Simulation summary

[r²SCAN] HfTi₂Bi in P4/mmm, no. 123: density of states at the Fermi level with spin-orbit coupling = 0.97 per eV per atom
[r²SCAN] Ba₂AuIn₂ in C2/m, no. 12: density of states at the Fermi level with spin-orbit coupling = 0.74 per eV per atom
[r²SCAN] Ti₂Fe₂RhIrGa₂ in P4̄m2, no. 115: density of states at the Fermi level with spin-orbit coupling = 0.02 per eV per atom
[r²SCAN] VMnFeIr in F4̄3m, no. 216: density of states at the Fermi level with spin-orbit coupling = 0.40 per eV per atom, binding energy per atom relative to free atoms (SOC included) = 5.00 eV/atom
[r²SCAN] CaAlTeO₆ in P3̄1c, no. 163: density of states at the Fermi level with spin-orbit coupling = 0.54 per eV per atom
[r²SCAN] RhIr₂Ga₆ in P3̄m1, no. 164: density of states at the Fermi level with spin-orbit coupling = 0.44 per eV per atom
[r²SCAN] La₂Ni₃InSn₄ in P4̄m2, no. 115: density of states at the Fermi level with spin-orbit coupling = 0.43 per eV per atom
[r²SCAN] TaPtZn in P6̄2m, no. 189: density of states at the Fermi level with spin-orbit coupling = 0.42 per eV per atom, binding energy per atom relative to free atoms (SOC included) = 5.23 eV/atom
[r²SCAN] ScZnSn in P6₃/mmc, no. 194: density of states at the Fermi level with spin-orbit coupling = 0.19 per eV per atom
[r²SCAN] Pd₉Sn₂Te in P4/mmm, no. 123: density of states at the Fermi level with spin-orbit coupling = 0.40 per eV per atom
[r²SCAN] PuMoN₃ in P2₁/m, no. 11: density of states at the Fermi level with spin-orbit coupling = 0.17 per eV per atom
[r²SCAN] ScPtSi in P6̄m2, no. 187: density of states at the Fermi level with spin-orbit coupling = 0.34 per eV per atom, binding energy per atom relative to free atoms (SOC included) = 5.79 eV/atom
[r²SCAN] NiPt in P2/m, no. 10: density of states at the Fermi level with spin-orbit coupling = 0.61 per eV per atom, binding energy per atom relative to free atoms (SOC included) = 4.95 eV/atom
[r²SCAN] HfZrRh in Cmcm, no. 63: density of states at the Fermi level with spin-orbit coupling = 0.69 per eV per atom, binding energy per atom relative to free atoms (SOC included) = 6.24 eV/atom
[r²SCAN] Ba₅SrAu₃ in P2/m, no. 10: density of states at the Fermi level with spin-orbit coupling = 0.81 per eV per atom
[r²SCAN] Sc4PtCu3 in R-3m: density of states at the Fermi level with spin-orbit coupling = 0.62 per eV per atom, binding energy per atom relative to free atoms (SOC included) = 4.67 eV/atom
[r²SCAN] CaHfRuO6 in P-31c: density of states at the Fermi level with spin-orbit coupling = 0.47 per eV per atom, binding energy per atom relative to free atoms (SOC included) = 5.84 eV/atom
[r²SCAN+rVV10] Cs3CuHg2Cl9 in P-3m1: density of states at the Fermi level with spin-orbit coupling = 0.12 per eV per atom
[r²SCAN] W₇Cr₆ in R3̄m, no. 166: density of states at the Fermi level with spin-orbit coupling = 0.81 per eV per atom, binding energy per atom relative to free atoms (SOC included) = 5.46 eV/atom
[r²SCAN] VSnSb in Fddd: density of states at the Fermi level with spin-orbit coupling = 0.43 per eV per atom
[r²SCAN] CsTlPb in Cm, no. 8: density of states at the Fermi level with spin-orbit coupling = 0.41 per eV per atom
[r²SCAN] IrPd3Al4 in P4/mmm: density of states at the Fermi level with spin-orbit coupling = 0.28 per eV per atom
[r²SCAN] BaMg₄Sn₃ in P4/mmm, no. 123: density of states at the Fermi level with spin-orbit coupling = 0.10 per eV per atom
[r²SCAN] LaMg₂Sn₂ in P4/mmm, no. 123: density of states at the Fermi level with spin-orbit coupling = 0.39 per eV per atom
[r²SCAN] Ra₂MgReO₆ in Fm3̄m, no. 225: density of states at the Fermi level with spin-orbit coupling = 0.31 per eV per atom
[r²SCAN] Hf₆CoSb₂ in P6̄2m, no. 189: density of states at the Fermi level with spin-orbit coupling = 0.54 per eV per atom
[r²SCAN] Mg₃Au₄Al₇ in C2/m, no. 12: density of states at the Fermi level with spin-orbit coupling = 0.26 per eV per atom
[r²SCAN] Sr₂Pd₆PTe in Pmmn, no. 59: density of states at the Fermi level with spin-orbit coupling = 0.32 per eV per atom
[r²SCAN] Hf2AuC in R-3m: density of states at the Fermi level with spin-orbit coupling = 0.44 per eV per atom
[r²SCAN+rVV10] SrNpAs₂ in R3̄m, no. 166: density of states at the Fermi level with spin-orbit coupling = 0.59 per eV per atom
[r²SCAN] BaEu₂PtO₅ in P4̄b2, no. 117: density of states at the Fermi level with spin-orbit coupling = 0.61 per eV per atom
[r²SCAN] Sc₂Co₂Sn in Immm, no. 71: density of states at the Fermi level with spin-orbit coupling = 0.49 per eV per atom